{"formula": "Zr3TaAl2C2", "sg": "Cm, #8", "xc": "SevenNet-0 (machine-learned potential)", "unit cell volume [Å³]": 536.6, "number of atoms in the cell": 32, "volume per atom [Å³]": 16.77}
{"formula": "C15 ZrZn2", "xc": "GGA-PBE", "volume of the conventional unit cell (Z = 8) [Å³]": 405.5}
{"formula": "LaSbAs", "sg": "Cmce", "xc": "r²SCAN+rVV10", "cell volume [Å³]": 660.2, "number of formula units Z": 8}
{"formula": "Na3VO4", "sg": "Pmn21", "xc": "r²SCAN+rVV10", "cell volume V (Z = 2) [Å³]": 231.8}